First-principles data

DFT-r2SCAN predicts that La$_{2}$ScIr$_{4}$Si$_{3}$ (P$\bar{4}$m2) has an avg. Im ε$_{inter}$ for λ from 800 to 2500 nm of 25.

DFT-r2SCAN gives Y$_{3}$Mg$_{3}$AuZn$_{2}$ (P$\bar{6}$2m) an elastic stiffness constant C$_{11}$ of 98.6 GPa, an elastic stiffness constant C$_{12}$ of 37.0 GPa, an elastic stiffness constant C$_{13}$ of 56.4 GPa, an elastic stiffness constant C$_{33}$ of 79.3 GPa and an elastic stiffness constant C$_{44}$ of 52.8 GPa.

r²SCAN+rVV10 gives BaCaZnAs$_{2}$ (Cmc2$_{1}$) (calculated at 600 K) a phonon frequency below which 50% of the heat is carried of 43 cm^-1 and a phonon frequency below which 90% of the heat is carried of 127 cm^-1.

DFT-r2SCAN gives NaCaLuF$_{6}$ (P3) a formation energy per atom of -4.1 eV/atom.